formula & symmetry & functional & electron density of states mass [m_e] & effective density of conduction states at 300 K [per cm³] & distance to the next conduction band of its spin [eV] & distance to the conduction bottom of the other spin [eV] & hole mass [m_e] & hole density of states mass [m_e] \\
\hline
La2TcO6 & P21/c & r²SCAN & 1.3 & 3.6e+19 & 0.10 & 0.36 & 5.4 & 4.4 \\